Computed values

Task: estimate the r²SCAN result for LaRuZn4 in Pmma.
Answer: resistivity times mean free path along worst axis 29.4 ×10⁻¹⁶ Ω m²

Q: What does r²SCAN give for In2Al2AsP3 in P-4m2?
A: The volume is 23.6 Å³/atom.

Q: What does PET-MAD-S 1.6 (machine-learned potential) give for ZnHg2TeSSe in P21?
A: The lowest optical phonon at the zone centre (negative if imaginary) is 21.07 cm⁻¹.

Q: What does r²SCAN give for FeCo5Al4 in P4/mmm?
A: The mean Bader charge (Fe) is 0.30 e, the mean Bader charge (Co) is -1.66 e and the mean Bader charge (Al) is 1.99 e.

Q: What does HSE06 give for Sr2NpZrO6 in C2/m?
A: The calculated band gap is 3.76 eV.

Task: estimate the SevenNet-0 (machine-learned potential) result for Cs2UI6 in P-3m1 (remark: doubtful: the cell may not be fully relaxed).
Answer: volume 52.3 Å³/atom

Q: What does r²SCAN give for Ag3SI in R3?
A: The electron mass (in the ab plane) is 0.20 m_e and the electron mass (along c) is 0.21 m_e.

Task: estimate the r²SCAN result for Ta2InC in R-3m.
Answer: density 12.68 g/cm³, cohesive energy 6.97 eV/atom and states at Fermi level 0.35 per eV per atom